{"compound": "MgHg2", "space_group": "I4/mmm, No. 139", "method": "DFT-PBEsol", "unit cell volume [Å³]": 127.0, "number of atoms in the cell": 6}
{"compound": "La3InTe2", "space_group": "Immm", "method": "DFT-r2SCAN", "unit cell volume [Å³]": 418.6, "number of formula units Z": 2, "volume per atom [Å³]": 34.88}
{"compound": "Cd16Zn15InPTe31", "space_group": "Cm, No. 8", "method": "HSEsol", "unit cell volume (128 atoms) [Å³]": 3937}
{"compound": "Sb2S3", "space_group": "Pnma, No. 62", "method": "PET-OMAD-S+D3(BJ) (machine-learned potential)", "unit cell volume (Z = 4) [Å³]": 435.3}
{"compound": "Ni6SiB", "space_group": "P4/mmm, No. 123", "method": "DFT-r2SCAN", "unit cell volume (8 atoms) [Å³]": 78.56}
{"compound": "Mg3Hf3Pd2", "space_group": "P4/mmm, No. 123", "method": "DFT-PBEsol", "unit cell volume [Å³]": 152.9, "number of atoms in the cell": 8}
{"compound": "Fe4Co3NiB4", "space_group": "Amm2, No. 38", "method": "PET-OMat-S (machine-learned potential)", "unit cell volume (24 atoms) [Å³]": 212.3}
{"compound": "CaYCuZn", "space_group": "F-43m", "method": "DFT-r2SCAN", "unit cell volume [Å³]": 353.2, "number of atoms in the cell": 16}
{"compound": "ScFe3B2", "space_group": "P6/mmm, No. 191", "method": "PET-OMat-S (machine-learned potential)", "unit cell volume (Z = 1) [Å³]": 63.53}
{"compound": "PbSe", "space_group": "Pm-3m", "method": "r²SCAN+rVV10", "unit cell volume (Z = 1) [Å³]": 52.28, "volume per atom [Å³]": 26.14}
{"compound": "LiSb3O4Br2", "space_group": "Amm2", "method": "B1WC", "unit cell volume [Å³]": 336.5, "number of formula units Z": 2}
{"compound": "MgZn5", "space_group": "P-62m, No. 189", "method": "PET-OMat-S (machine-learned potential)", "unit cell volume [Å³]": 95.83, "number of formula units Z": 1, "volume per atom [Å³]": 15.97}